D022 vanadium trialuminide [I4/mmm] / HSE06 with spin–orbit coupling / number density of carriers of each sign without doping at 300 K: 1.3e+20 per cm³ / number density of carriers of each sign without doping at 600 K: 2.3e+20 per cm³ / number density of carriers of each sign without doping at 900 K: 3.4e+20 per cm³
orthorhombic C4 Nb1 Zr3 [Cmmm] / r²SCAN / K_0: 251 GPa